Compound  Symmetry  Functional  Result
Ca3TeO6  P21/c  r²SCAN  conventional cell volume (20 atoms) 259.6 Å³
cubic strontium hexafluorozirconate (SrZrF6)  Fm-3m  r²SCAN  unit cell volume (Z = 4) 696.5 Å³
monoclinic SnSiO4  P2  r²SCAN  cell volume 250.9 Å³; number of formula units Z 3
tetragonal MnFe2MgN  P4/mmm  MACE-MPA-0 (machine-learned potential)  unit-cell volume 57.55 Å³; number of atoms in the cell 5; volume per atom 11.51 Å³
Na3Ba3As2Bi  P-62m  BEEF-vdW  unit cell volume (9 atoms) 299.0 Å³
tetragonal Ir3Si5  P-4n2  PBEsol  volume of the conventional unit cell 454.7 Å³; number of formula units Z 4
trigonal Al4AsSb3  P3m1  r²SCAN+D3(BJ)  cell volume V 218.8 Å³; number of formula units Z 1
hexagonal Hf3Pt  P6_3/mmc  PBE  volume of the conventional unit cell (8 atoms) 159.4 Å³; volume per atom 19.92 Å³
hexagonal lanthana  -  LDA+U  unit cell volume 77.76 Å³; number of formula units Z 1
rhombohedral CoFe  R-3m  PBEsol  unit cell volume (hexagonal axes) 64.81 Å³; number of atoms in the cell 6
monoclinic Ga2GeO5  C2/c  r²SCAN  unit cell volume (Z = 4) 311.0 Å³; volume per atom 9.720 Å³
Fr3AlCl6  P42/m  r²SCAN+rVV10  unit cell volume 630.6 Å³; number of atoms in the cell 20; volume per atom 31.53 Å³
hexagonal Ba4H6O  P6_3mc  r²SCAN  volume of the conventional unit cell (Z = 2) 464.2 Å³
triclinic magnesium orthotitanate (Mg2TiO4)  P-1  rigid-ion Morse (force field)  unit cell volume 83.21 Å³; number of formula units Z 1
CsHf4N5  R-3m  r²SCAN  volume of the unit cell (hexagonal axes, Z = 3) 413.1 Å³
Hf4Cr3C2N5  R3m  r²SCAN  unit cell volume (hexagonal axes) 450.9 Å³; number of formula units Z 3; volume per atom 10.74 Å³
HfNb2VN4  P3m1  PET-OMat-S (machine-learned potential)  unit-cell volume 84.35 Å³; number of formula units Z 1; volume per atom 10.54 Å³
Al3O  P6322  PBEsol  conventional cell volume (Z = 2) 107.8 Å³
monoclinic Ta3Si4C5Ge2  Cm  r²SCAN  volume of the unit cell (Z = 2) 382.4 Å³
defect chalcopyrite mercury gallium selenide  I-4  SCAN  cell volume V 362.0 Å³; number of formula units Z 2
monoclinic CaMnF6  C2/m  r²SCAN  volume of the unit cell 240.2 Å³; number of atoms in the cell 16
m-hafnia  -  PBEsol  unit cell volume (Z = 4) 137.1 Å³
tetragonal NbPt  P4/nmm  HSEsol  volume of the conventional unit cell (Z = 2) 63.95 Å³; volume per atom 15.99 Å³
Mg2Pd3Sn2  R3m  HSE06  unit cell volume (hexagonal axes) 386.6 Å³; number of formula units Z 3; volume per atom 18.41 Å³
monoclinic Zn2Cd2SeTe3  C2  r²SCAN  unit-cell volume 481.5 Å³; number of formula units Z 2
tetragonal manganese(II) sulfide (MnS)  I-4m2  r²SCAN  cell volume V (Z = 2) 85.27 Å³
Tl2Rh2PuO6  C2/m  r²SCAN  cell volume V (22 atoms) 345.4 Å³; volume per atom 15.70 Å³
Cd2SeTe  P-4m2  bond-order (force field)  unit cell volume 122.5 Å³; number of atoms in the cell 4
cubic Zr6AuGa  Pm-3  rSCAN  unit cell volume 165.2 Å³; number of formula units Z 1; volume per atom 20.66 Å³
orthorhombic La2S2HF  Ama2  PBEsol  volume of the unit cell (Z = 8) 872.9 Å³; volume per atom 18.19 Å³
GaPO4  Cc  r²SCAN0  volume of the conventional unit cell (Z = 4) 365.0 Å³; volume per atom 15.21 Å³
monoclinic SnSbAs2  Cm  SG4  unit cell volume 189.1 Å³; number of atoms in the cell 8